compound; space group; system; theory; lowest optical phonon at the zone centre (negative if imaginary) [cm⁻¹]
C20H8Cl4N2; P21/c; under 2 GPa; rVV10; 32.50
CdPb3SSe3; Imm2; biaxially strained by +1% in the (001) plane; r2SCAN+rVV10; 18.76